r²SCAN predicts that orthorhombic La₄Au₂O in Cmce, No. 64 has an energy above hull of 38 meV/atom, a cohesive energy of 5.00 eV/atom, a states at Fermi level of 0.86 per eV per atom, an unenhanced Sommerfeld coefficient of 14.21 mJ/(mol K²), a density of 8.41 g/cm³ and a formation energy with spin-orbit coupling of -1.393 eV/atom.
r²SCAN+rVV10 gives monoclinic AuCrTe₄ in P2/m, No. 10 an energy above hull of 0.0 meV/atom, a cohesive energy of 3.18 eV/atom, a states at Fermi level of 0.07 per eV per atom, an unenhanced Sommerfeld coefficient of 0.96 mJ/(mol K²), a density of 7.59 g/cm³ and a formation energy with spin-orbit coupling of -0.247 eV/atom.
r²SCAN predicts that hexagonal Sc₂Al in P6₃/mmc, No. 194 has an energy above hull of 0.0 meV/atom, a cohesive energy of 4.26 eV/atom, a states at Fermi level of 0.91 per eV per atom, an unenhanced Sommerfeld coefficient of 6.45 mJ/(mol K²) and a density of 3.04 g/cm³.
r²SCAN gives tetragonal Ba₂AgAu₃Zn₄ in P4̄m2, No. 115 an energy above hull of 18 meV/atom, a cohesive energy of 2.78 eV/atom, a states at Fermi level of 0.43 per eV per atom, an unenhanced Sommerfeld coefficient of 10.1 mJ/(mol K²), a density of 9.03 g/cm³ and a formation energy with spin-orbit coupling of -0.477 eV/atom.
r²SCAN gives ZrV3S6 in P6322 an energy above hull of 166 meV/atom, a cohesive energy of 5.03 eV/atom, a states at Fermi level of 0.39 per eV per atom, an unenhanced Sommerfeld coefficient of 9.2 mJ/(mol K²) and a density of 4.00 g/cm³.
r²SCAN predicts that monoclinic Y₄FeAl in C2/m, No. 12 has an energy above hull of 87 meV/atom, a cohesive energy of 4.21 eV/atom, a states at Fermi level of 0.69 per eV per atom, an unenhanced Sommerfeld coefficient of 9.72 mJ/(mol K²) and a density of 4.61 g/cm³.
r²SCAN+rVV10 predicts that orthorhombic AsTe₂ in Pnma, No. 62 has an energy above hull of 95 meV/atom, a cohesive energy of 2.60 eV/atom, a states at Fermi level of 0.31 per eV per atom, an unenhanced Sommerfeld coefficient of 2.19 mJ/(mol K²), a density of 6.28 g/cm³ and a formation energy with spin-orbit coupling of 0.091 eV/atom.
r²SCAN+rVV10 predicts that Rb2YbCuCl6 in Fm-3m has an energy above hull of 0.0 meV/atom, a cohesive energy of 3.67 eV/atom, a states at Fermi level of 0.52 per eV per atom, an unenhanced Sommerfeld coefficient of 12.3 mJ/(mol K²), a density of 3.94 g/cm³ and a formation energy with spin-orbit coupling of -2.089 eV/atom.
r²SCAN+rVV10 predicts that monoclinic Cu₂HgSnTeSe₃ in Cm, No. 8 has an energy above hull of 30 meV/atom, a cohesive energy of 3.16 eV/atom, a states at Fermi level of 0.017 per eV per atom, an unenhanced Sommerfeld coefficient of 0.32 mJ/(mol K²), a density of 6.58 g/cm³ and a formation energy with spin-orbit coupling of -0.273 eV/atom.
r²SCAN predicts that cubic TiMnFeAl in F4̄3m, No. 216 has an energy above hull of 5 meV/atom, a cohesive energy of 4.35 eV/atom, a states at Fermi level of 0.43 per eV per atom, an unenhanced Sommerfeld coefficient of 4.00 mJ/(mol K²) and a density of 5.60 g/cm³.
r²SCAN predicts that monoclinic La₂PdSn₂ in C2/m, No. 12 has an energy above hull of 15 meV/atom, a cohesive energy of 4.64 eV/atom, a states at Fermi level of 0.58 per eV per atom, an unenhanced Sommerfeld coefficient of 6.85 mJ/(mol K²), a density of 7.44 g/cm³ and a formation energy with spin-orbit coupling of -0.945 eV/atom.
r²SCAN predicts that tetragonal Ti₄MoRh₃ in I4/mmm, No. 139 has an energy above hull of 0.0 meV/atom, a cohesive energy of 5.82 eV/atom, a states at Fermi level of 0.55 per eV per atom, an unenhanced Sommerfeld coefficient of 10.48 mJ/(mol K²) and a density of 8.34 g/cm³.